DFT results

Ca$_{2}$Fe$_{12}$P$_{7}$ (space group Pm, monoclinic) by r²SCAN => volume of the unit cell (21 atoms) 272.8 Å³
CaGeSi3 (space group P63mc) by r²SCAN => cell volume V 216.5 Å³, number of formula units Z 2
AsPSb$_{2}$ (space group Pm, monoclinic) by r2SCAN+rVV10 => unit cell volume 98.76 Å³, number of formula units Z 1
O$_{4}$SnW (space group Cc, monoclinic) by r²SCAN => cell volume V (24 atoms) 388.6 Å³, volume per atom 16.19 Å³